Simulation summary

Compound; Space group; System; Functional; PM-phase bandgap E_g with the frontier bands treated in DMFT [eV]; Long-lived local moment along one axis from paramagnetic DMFT on the frontier bands [μB]; measured
VO2; P21/c, no. 14; u: 3.6, j: 0.47, bands: r2scan, kelvin: 600; r²SCAN+DMFT on the frontier bands at 600 K with U = 3.6 eV and J = 0.47 eV, paramagnetic; 1.2; 1; VO2 (P21/c): band gap = 0.6 eV